## corundum Al2O3, W interstitial migration, doubly positive, unpaired electrons: 2
RPA+ on HSE06's orbitals results
remark: 1 of the search's elastic bands or relaxations gave no result, which could hide a lower path; this method missed its lab check
migration barrier along [0 0 1]: 3.93 eV

## OsAgNa2Cl8 (P2/m, no. 10), 189Os Mössbauer spectrum
r2SCAN+rVV10 results
Os IS (vs. 189Ir source): 0.57 mm/s

## hexagonal Ti2AlC(0001) on cubic AlAs(111)A
r2SCAN+rVV10 results
remark: this method failed a lab check: work of separation
work of separation: 2.77 J/m^2

## CsCuAm2Se4 (Cmcm)
r2SCAN+rVV10 results
3d-projected local density of states at the Fermi level per eV per copper atom: 0.30
6d-projected local density of states at the Fermi level per eV per americium atom: 0.093
5f-projected local density of states at the Fermi level per eV per americium atom: 1.56
4p-projected local density of states at the Fermi level per eV per selenium atom: 0.31

## Sr5BaTe6 (C2/m, no. 12), absolute temperature 600 K
r2SCAN+rVV10 results
phonon thermal conductivity in the a direction inside one 100 nm grain: 2.5 W/m·K
κL ∥ b (within one 100 nm grain): 2.4 W/m·K
c-axis κph within one 100 nm crystallite: 2.6 W/m·K

## BiSc2Sb (P6_3/mmc, no. 194)
HSE06 results
calculated energy gap: 0.0 eV

## SiO2(amorphous)/HfO2(largely crystalline) with a layer of 50% La–50% Mo mixed oxide
r2SCAN results
remark: a learned potential made the glass
Vth shift: -0.446 V
added stack thickness Δt: 3.736 Å
energy relative to the crystalline oxide, normalised per cation: -0.535 eV

## Ba2GeO4 (I4/mmm)
r2SCAN0 results
static dielectric constant ε0: 29